Calculated properties

optPBE-vdW gives intermetallic RuNi2Cu3 in Pm ((010) plane strained biaxially by +2%) a density of states N(E) averaged over approximately E_F ± 0.2 eV of 1.111 states/eV per atom.

MS0 gives intermetallic MnCoFe2 in P4/mmm a density of states N(E) averaged over approximately E_F ± 0.2 eV of 0.695 states/eV per atom, a ⟨v_F⟩ of 3.187 10⁵ m/s, a spin polarization near the Fermi level of -17.94 % and a largest local magnetic moment (spin contribution) of 2.664 μ_B.

r2SCAN predicts that calcium yttrium indium carbide (CaY2InC) in P4/mmm has a density of states N(E) averaged over approximately E_F ± 0.2 eV of 0.811 states/eV per atom, a Drude plasma energy ħω_p averaged over directions of 2.585 eV, a Drude ħω_p (ab-plane component) of 2.794 eV, a directionally averaged resistivity–mean free path product of 19.94 10⁻¹⁶ Ω m² and a basal-plane ρλ of 17.70 10⁻¹⁶ Ω m².

rSCAN predicts that intermetallic CaMgTl2Al in I-4m2 has a density of states N(E) averaged over approximately E_F ± 0.2 eV of 0.237 states/eV per atom.

HSE06 predicts that GaAl3N3As in P3m1 has a density of states N(E) averaged over approximately E_F ± 0.2 eV of 0.107 states/eV per atom.

HISS+SOC predicts that a (110)-oriented surface of hafnium nickel silicide (Hf3Ni2Si4) in C2/m (10.7 Å thick layer) has a density of states N(E) averaged over approximately E_F ± 0.2 eV of 0.226 states/eV per atom.

r2SCAN+SOC predicts that SrPt3P in I4mm has a density of states N(E) averaged over approximately E_F ± 0.2 eV of 0.629 states/eV per atom.

HSE06 gives intermetallic MgHfCu4 in F-43m a density of states N(E) averaged over approximately E_F ± 0.2 eV of 0.271 states/eV per atom, a G_VRH of 58.34 GPa, a Hill-averaged Young's modulus of 149.9 GPa, an elastic stiffness c11 of 180.1 GPa, an elastic stiffness c12 of 84.17 GPa and an elastic stiffness c44 of 66.50 GPa.

r2SCAN+rVV10 gives Ta2MoIr in P4/mmm a density of states N(E) averaged over approximately E_F ± 0.2 eV of 0.577 states/eV per atom and a ⟨v_F⟩ of 4.985 10⁵ m/s.

HSE06 predicts that BiIn4Sb2Se in I-42m (+2% biaxial strain in (100), no Poisson relaxation) has a density of states N(E) averaged over approximately E_F ± 0.2 eV of 0.236 states/eV per atom, an energy relative to the unstrained structure of 7.061 meV atom⁻¹ and a mean in-plane normal stress in the tension-positive convention of 1.510 GPa.

r2SCAN predicts that hafnium vanadium carbide (Hf4VC5) in I4/mmm has a density of states N(E) averaged over approximately E_F ± 0.2 eV of 0.273 states/eV per atom.

optB88-vdW predicts that intermetallic W2TiCr3 in Amm2 has a density of states N(E) averaged over approximately E_F ± 0.2 eV of 0.549 states/eV per atom.

LDA+SOC gives intermetallic MgYIr2In2 in P-3m1 a density of states N(E) averaged over approximately E_F ± 0.2 eV of 0.424 states/eV per atom.

optB88-vdW gives Cu7Te in Fm-3m (on the lattice of Pd7Te) a density of states N(E) averaged over approximately E_F ± 0.2 eV of 0.366 states/eV per atom.

PBEsol predicts that intermetallic Y2CuAu in Fm-3m has a density of states N(E) averaged over approximately E_F ± 0.2 eV of 0.564 states/eV per atom and a ⟨v_F⟩ of 4.366 10⁵ m/s.

MS-B86bl predicts that titanium manganese telluride (TiMnTe4) in P-3m1 (under 1.5 GPa) has a density of states N(E) averaged over approximately E_F ± 0.2 eV of 0.518 states/eV per atom, a spin polarization near the Fermi level of 36.86 % and a largest local magnetic moment (spin contribution) of 3.306 μ_B.

HSE12s predicts that A15 SnTa3 ((001) plane strained biaxially by -2.4%) has a density of states N(E) averaged over approximately E_F ± 0.2 eV of 0.783 states/eV per atom, an energy relative to the unstrained structure of 28.17 meV atom⁻¹ and a mean in-plane normal stress in the tension-positive convention of -10.35 GPa.

optB88-vdW predicts that intermetallic SrAgGa3 in I4mm has a density of states N(E) averaged over approximately E_F ± 0.2 eV of 0.347 states/eV per atom.

PBEsol gives Zr2N2Te in P63/mmc ((0001) plane strained biaxially by +2%) a density of states N(E) averaged over approximately E_F ± 0.2 eV of 0.109 states/eV per atom, an energy relative to the unstrained structure of 11.45 meV atom⁻¹ and a mean in-plane normal stress in the tension-positive convention of 5.403 GPa.

r2SCAN predicts that intermetallic WIr2Ni in P4/mmm has a density of states N(E) averaged over approximately E_F ± 0.2 eV of 0.934 states/eV per atom and a ⟨v_F⟩ of 2.987 10⁵ m/s.

r2SCAN predicts that chromium silicide (CrSi) in P213 ((110) plane strained biaxially by +3%) (remark: doubtful: the average over energy may be far from the value at the Fermi level itself, and can even change the other way) has a density of states N(E) averaged over approximately E_F ± 0.2 eV of 1.044 states/eV per atom.

LDA gives Zr3SeTe5 in P3m1 (-1.6% biaxial strain in the (0001) plane) a density of states N(E) averaged over approximately E_F ± 0.2 eV of 0.313 states/eV per atom.

r2SCAN gives A15 AuTa3 (+2.4% [110] uniaxial strain, lateral dimensions fixed) a density of states N(E) averaged over approximately E_F ± 0.2 eV of 1.362 states/eV per atom, an energy relative to the unstrained structure of 8.915 meV atom⁻¹ and a uniaxial stress (tension positive) of 6.838 GPa.

r2SCAN-L predicts that niobium carbide (Nb4C5) in I4/m (lattice parameters set to Nb4N5 values) has a density of states N(E) averaged over approximately E_F ± 0.2 eV of 0.404 states/eV per atom.